Computed values

GaAl3Sb4 (#160) was studied in PBEsol, where its conventional cell volume (hexagonal axes) equals 696.6 Å³ and its number of formula units Z equals 3.

Al6AsPS4 (#12) was studied in SOGGA11, where its conventional cell volume (Z = 2) equals 404.9 Å³.

Within PBEsol, TiRh4Cd2Al (P4/mmm) is found to have a conventional cell volume (Z = 1) of 118.6 Å³.

LiLaPd2Ge2 (#164) was studied in r2SCAN, where its conventional cell volume (6 atoms) equals 112.0 Å³ and its volume per atom equals 18.66 Å³.

ZnSnTeO6 (#149) was studied in PBE, where its conventional cell volume (9 atoms) equals 110.2 Å³.

lithium metavanadate (#8) was studied in PET-OMAD-S (machine-learned potential), where its conventional cell volume equals 152.4 Å³ and its number of atoms in the cell equals 10.

Si5Ge3 (#215) was studied in PET-OMat-S (machine-learned potential), where its conventional cell volume equals 172.2 Å³ and its number of formula units Z equals 1.

VAg8 (#139) was studied in r2SCAN, where its conventional cell volume (Z = 2) equals 311.1 Å³ and its volume per atom equals 17.28 Å³.

HfFe5S6 (#162) was studied in HSE06 (remark: not the ground state), where its conventional cell volume (12 atoms) equals 173.3 Å³.

PbSn5S6 (C2/m) was studied in HSE06, where its conventional cell volume equals 591.6 Å³ and its number of formula units Z equals 2.

Within BEEF-vdW, MnFeIr2Co2Pb2 (P-4m2) is found to have a conventional cell volume (Z = 1) of 127.8 Å³.

Within HISS, LiRh (#187) is found to have a conventional cell volume (2 atoms) of 25.65 Å³.